Computed values

## BiAt3 (space group R-3)
PET-MAD-S 1.6+D3(BJ) (machine-learned potential) results
V/N: 44.2 Å³/atom

## SrBa₅Te₂Se₄ (space group C2/m)
SevenNet-l3i5 (machine-learned potential) results
lowest optical phonon frequency at Γ (imaginary shown as negative): 40.63 1/cm

## BeSiP2 (space group I-42d), As on Si's site
r2SCAN with HSE06 band edges results
(0/+1) level relative to the valence band maximum: 1.50 eV
(0/+1) level's depth below the conduction band minimum: 0.37 eV

## FeNbB₃ (space group Cmcm)
r²SCAN results
highest spin moment in any atom-centred sphere: 1.82 μ_B

## RhPd5 (space group P4/mmm), (101) surface, 8.0 Å film
AM05 results
E_vac − EF: 4.74 eV

## Ti₃ZrN₃ (space group C2/m), (1 0 1) face
r²SCAN results
E_vac − EF: 3.34 eV

## MnCd₃Cl₈ (space group R3̄m)
r2SCAN+U+rVV10 results
energy above the convex hull: 3 meV atom⁻¹
ρ_calc: 3.86 g/cm³

## CdKClF₂ (space group P4/mmm)
r²SCAN results
formation energy per atom: -2.33 eV atom⁻¹

## SnCaAgNaS₄ (space group I4̄)
vdW-DF3-opt2 results
V/N: 26.8 Å³/atom

## cubic ZrC(100)/A-type Nd₂O₃(0001) stack
r2SCAN+rVV10 results
remark: this method failed a lab check: work of separation
W_sep: 1.43 J m⁻²

## NbY₂C₂ (space group C2/c)
r²SCAN results
formation energy per atom: -0.54 eV atom⁻¹

## beta-gallium oxide (space group C2/m), O–Ti complex (Oᵢ–Ti_Ga)
r²SCAN results
binding energy of the complex for (Ti_Ga–Oᵢ)⁺² from Ti_Ga⁺¹ + Oᵢ⁺¹ (energy cost of separating the pair): -0.43 eV
binding energy of the complex for (Ti_Ga–Oᵢ)⁺¹ from Ti_Ga⁺¹ + Oᵢ⁰ (energy cost of separating the pair): 0.37 eV
binding energy of the complex for (Ti_Ga–Oᵢ)⁻¹ from Ti_Ga⁺¹ + Oᵢ⁻² (energy cost of separating the pair): 1.96 eV

## fcc Cu(110)/cubic SrMg(110) stack
r2SCAN+rVV10 results
W_sep: 2.28 J m⁻²
d_min (film–substrate): 2.60 Å
contact potential difference Φ(Cu) − Φ(SrMg): 1.55 eV

## SbS (space group P3̄m1), Te dopant on a Sb site (Te_Sb) (site 2 of 3), substituted fraction x = 1/18
r2SCAN+D3(BJ) results
avg. dopant–NN distance (6 neighbors): 2.992 Å

## Rh₃CuCa₂O₈ (space group Cm)
r²SCAN results
conduction-band density-of-states effective mass: 6.6 m_0
electron effective density of states (Nc) at 300 K: 4.2e+20 per cm³
ΔE to next CB (same spin): 0.20 eV
hole effective mass mh*: 4.4 m_0
DOS effective mass m*_DOS (holes): 4.7 m_0
valence-band effective DOS at 300 K: 2.6e+20 per cm³

## ZnBeSe2 (space group Pna21)
r²SCAN results
rms displacement u_rms of Se along [100] at T = 298 K: 0.084 Å
rms displacement u_rms of Se along [010] at T = 298 K: 0.084 Å
rms vibrational amplitude of selenium in the c direction at 298 K: 0.082 Å